1. InSbO3 in Pnma: DD-r2SCANH with spin-orbit coupling calculated band-gap energy 3.5 eV
2. triclinic Bi₂LiCl₇ in P-1: r2SCAN+rVV10 enthalpy of formation -1.4 eV per atom
3. cubic Cs₃Re₄O₁₆P₃ in P-43m: r2SCAN meta-GGA mean net atomic charge of Cs from Bader analysis 0.92 e, mean net atomic charge of Re from Bader analysis 1.89 e, mean net atomic charge of P from Bader analysis 3.86 e, mean net atomic charge of O from Bader analysis -1.37 e
4. hexagonal CuSrP in P-6m2, (11-20) slab, 10.1 Å thick film: r2SCAN+SOC surface ionization potential 3.2 eV